In2AgAsSe2 [I-4m2]
functional: optB88-vdW
lowest zone-centre optic mode frequency (negative when imaginary): 19.02 cm-1

BaNiScS3 (barium nickel scandium sulfide) [P-1]
functional: r2SCAN meta-GGA
net magnetization: 0.00 Bohr magnetons per atom

NbMoSi [P-62m]
functional: r2SCAN meta-GGA
density of states at the Fermi level: 0.37 per eV per atom

BaCdO2 (barium cadmium oxide) [P3_121]
functional: DFT (PBEsol)
lowest zone-centre optic mode frequency (negative when imaginary): 23.54 cm-1
relative permittivity εr (electronic contribution, averaged over directions): 4.552
direction-averaged n(0): 2.134
extraordinary minus ordinary refractive index: -0.006

Cr2MnTeO8 [Cmmm]
functional: r2SCAN+U
formation energy: -1.85 eV per atom

intermetallic La2CuIn8 [P4/mmm]
functional: r2SCAN meta-GGA
K0: 57 GPa

CsRb3Te2 (cesium rubidium telluride) [P-4m2]
functional: r2SCAN meta-GGA
atomic volume: 54.2 Å3/atom

YCo2P2 [I4/mmm]
functional: HSE06 hybrid DFT
lowest zone-centre optic mode frequency (negative when imaginary): 173.4 cm-1

Sc3CuGa3Ge2 [P-62m]
functional: r2SCAN meta-GGA
wavelength of the dip in R(λ): 520 nm
reflectance R(λ_dip): 51 %

FeCaP2O7 [P-1]
functional: r2SCAN+U
remark: without LO-TO splitting
highest optical phonon frequency at Γ: 1172 cm-1

Rb3(CO3)F [R-3c]
functional: GW (G₀W₀@r2SCAN)
calculated band-gap energy: 7.08 eV

Ga4N3P [Pm]
functional: DFT (PBEsol)
lowest zone-centre optic mode frequency (negative when imaginary): 89.07 cm-1